Q: What does DFT-PBEsol give for the magnesium cadmium zinc selenide Mg2CdZnSe4 (Cm)?
A: The unit cell volume is 410.3 Å³ and the number of formula units Z is 2.

Task: estimate the r2SCAN+D3(BJ) result for aluminum(III) oxide (Al2O3) (P63/mmc).
Answer: unit cell volume 89.55 Å³ and number of atoms in the cell 10

Q: What does DFT-r2SCAN give for OsSbO4 (C2/c)?
A: The unit cell volume is 299.5 Å³ and the number of atoms in the cell is 24.

Task: estimate the DFT-r2SCAN result for Ba2CaMoO6 (Fm-3m).
Answer: unit cell volume (40 atoms) 590.8 Å³

Q: What does r2SCAN+rVV10 give for Rb2GeOS2 (C2/m)?
A: The unit cell volume (24 atoms) is 653.5 Å³.

Task: estimate the DFT-PBEsol result for nickelous oxide (NiO) (P42/mmc).
Answer: unit cell volume 38.40 Å³, number of atoms in the cell 4 and volume per atom 9.600 Å³

Task: estimate the AM05 result for HfZrGeSiO8 (Pmmm).
Answer: unit cell volume 130.8 Å³, number of formula units Z 1 and volume per atom 10.90 Å³

Q: What does DFT-r2SCAN give for MgGeN2O8 (C2/m)?
A: The unit cell volume (24 atoms) is 225.1 Å³.

Q: What does r2SCAN+rVV10 give for intermetallic Th2VMn3 (P63/mmc)?
A: The unit cell volume is 238.9 Å³ and the number of atoms in the cell is 12.

Task: estimate the DFT-PBEsol result for In2Ga2PSb3 (P3m1).
Answer: unit cell volume 234.5 Å³, number of formula units Z 1 and volume per atom 29.31 Å³

Task: estimate the DFT-r2SCAN result for RbHf2Se6 (Immm).
Answer: unit cell volume 463.1 Å³ and number of atoms in the cell 18

Q: What does r2SCAN+rVV10 give for Gd2SbO4Br (P4/mmm)?
A: The unit cell volume (Z = 1) is 140.2 Å³.